| crystal | symmetry | method | result |
|---|---|---|---|
| stillwellite-type LaSiBO5 | P31 | DFT-r2SCAN | cell volume V (Z = 3) 277.0 Å³ |
| SnWS2Se2 | Cm | rVV10 | cell volume V (12 atoms) 285.2 Å³ |
| Au3TaS4 | P-43m | PET-OMat-S (machine-learned potential) | cell volume V 219.1 Å³; number of atoms in the cell 8 |
| SrFe2O4 | P21/m | DFT-r2SCAN | cell volume V (Z = 2) 182.3 Å³ |